Computed values

When Fe (iron) [I4/mmm] is calculated with GGA-PBE, the unit cell volume (2 atoms) is 21.53 Å³. We ran r²SCAN on NaTl-type LiGa and found that its conventional cell volume is 239.2 Å³ and its number of formula units Z is 8. When W3VSe4Te4 [Pmm2] is calculated with rVV10, the unit-cell volume (12 atoms) is 288.1 Å³. When titanite-type CaAlTaO5 is calculated with r²SCAN, the unit cell volume (Z = 4) is 402.9 Å³. When the silver aluminum tin phosphide AgAlSn2P4 [I-4] is calculated with r2SCAN+rVV10, the unit-cell volume (16 atoms) is 371.4 Å³. When Sb4S3Se2Te [P3m1] is calculated with rev-vdW-DF2, the volume of the unit cell is 270.7 Å³ and the number of formula units Z is 1. We ran HISS+SOC on LiRuPdIn [F-43m] and found that its unit cell volume is 239.3 Å³ and its number of atoms in the cell is 16. We ran SCAN+rVV10 on ScTaO4 (scandium tantalate) [I-4m2] and found that its unit-cell volume (12 atoms) is 157.0 Å³ and its volume per atom is 13.09 Å³. When SrGeF6 (strontium hexafluorogermanate) [Fm-3m] is calculated with r²SCAN, the volume of the conventional unit cell (Z = 4) is 595.0 Å³ and the volume per atom is 18.59 Å³. We ran GGA-PBE on Ge7Si5 [P3m1] and found that its unit cell volume (Z = 1) is 267.0 Å³. We ran r2SCAN+SOC on the copper zinc germanide Cu9Zn2Ge [P4/mmm] and found that its unit cell volume is 144.6 Å³, its number of atoms in the cell is 12 and its volume per atom is 12.05 Å³. When Fe2GeO4 [Fd-3m] is calculated with r²SCAN, the unit-cell volume is 589.1 Å³, the number of formula units Z is 8 and the volume per atom is 10.52 Å³. We ran BEEF-vdW on the manganese platinum sulfide MnPtS4 [C2/m] and found that its cell volume V is 251.6 Å³ and its number of atoms in the cell is 12. When LaBi2 intermetallic [Cmmm] is calculated with GGA-PBEsol, the volume of the unit cell is 370.6 Å³, the number of atoms in the cell is 12 and the volume per atom is 30.89 Å³. We ran MACE-MPA-0 (machine-learned potential) on the titanium tantalum niobium nitride TiTaNb4N6 [P3m1] and found that its unit cell volume is 129.0 Å³ and its number of formula units Z is 1. When In2Al3GaAs4P2 [Cm] is calculated with r²SCAN, the unit-cell volume (Z = 2) is 570.9 Å³ and the volume per atom is 23.79 Å³.